{"compound": "P42/nmc Zn3P2(001) on Fd-3m ZnGa2O4(100)", "method": "r2SCAN+rVV10", "shortest nearest-neighbor distance across the interface [angstrom]": 1.88}
{"compound": "C2/m TaSb2(20-1) on P63/mmc BN(0001)", "method": "r2SCAN+rVV10", "shortest nearest-neighbor distance across the interface [angstrom]": 3.64, "interface dipole Δ [eV]": 0.39}
{"compound": "LiTaO3(11-20) [R3c] with a La(0001) [P63/mmc] overlayer", "method": "r2SCAN+rVV10", "shortest nearest-neighbor distance across the interface [angstrom]": 2.33, "interface dipole Δ [eV]": -0.917}
{"compound": "Fm-3m TiN(100) on P21/c ZrO2(110)", "method": "r2SCAN+rVV10", "shortest nearest-neighbor distance across the interface [angstrom]": 2.01, "interface dipole Δ [eV]": 0.218}
{"compound": "I4/mmm ZrAl3(001) on F-43m ZnS(110)", "method": "r2SCAN+rVV10", "shortest nearest-neighbor distance across the interface [angstrom]": 2.53, "interface dipole Δ [eV]": -0.344}
{"compound": "ZnSb(010) [Pbca] with an Y3Al5O12(110) [Ia-3d] overlayer", "method": "r2SCAN+rVV10", "shortest nearest-neighbor distance across the interface [angstrom]": 1.88}
{"compound": "MgPdF6(01-12) [R-3] with an AlB2(0001) [P6/mmm] overlayer", "method": "r2SCAN+rVV10", "shortest nearest-neighbor distance across the interface [angstrom]": 1.67}
{"compound": "Pnnm PtGe2(010) on Pnma CsPbBr3(010)", "method": "r2SCAN+rVV10", "shortest nearest-neighbor distance across the interface [angstrom]": 2.57, "interface dipole Δ [eV]": -0.28}
{"compound": "MgF2(100) [P42/mnm] with an Ag(100) [Fm-3m] overlayer", "method": "r2SCAN+rVV10", "shortest nearest-neighbor distance across the interface [angstrom]": 2.55, "interface dipole Δ [eV]": -0.0436}
{"compound": "TiS3(10-1) [P21/m] with a Hf2Si(001) [I4/mcm] overlayer", "method": "r2SCAN+rVV10", "shortest nearest-neighbor distance across the interface [angstrom]": 2.42, "interface dipole Δ [eV]": -0.574}
{"compound": "InP(100) [F-43m] with a ZrSi2(010) [Cmcm] overlayer", "method": "r2SCAN+rVV10", "shortest nearest-neighbor distance across the interface [angstrom]": 2.26}
{"compound": "CaWO4(001) [I41/a] with a Re(10-10) [P63/mmc] overlayer", "method": "r2SCAN+rVV10", "shortest nearest-neighbor distance across the interface [angstrom]": 2.00, "interface dipole Δ [eV]": 0.489}
{"compound": "R-3m PtCoO2(0001) on P63/mmc WSe2(0001)", "method": "r2SCAN+rVV10", "shortest nearest-neighbor distance across the interface [angstrom]": 2.41, "interface dipole Δ [eV]": 0.962}
{"compound": "Ga2AsP(001) [P-4m2] [zincblende (100)] with an IrGe(001) [Pnma] overlayer", "method": "r2SCAN+rVV10", "shortest nearest-neighbor distance across the interface [angstrom]": 2.36, "interface dipole Δ [eV]": 0.0924}
{"compound": "La2O3(01-11) [P-3m1] with a TaB2(10-11) [P6/mmm] overlayer", "method": "r2SCAN+rVV10", "shortest nearest-neighbor distance across the interface [angstrom]": 1.47, "interface dipole Δ [eV]": 1.86}
{"compound": "AlInN2(010) [Pmc21] [wurtzite (10-10)] with a LuIr2(100) [Fd-3m] overlayer", "method": "r2SCAN+rVV10", "shortest nearest-neighbor distance across the interface [angstrom]": 2.09, "interface dipole Δ [eV]": -1.10}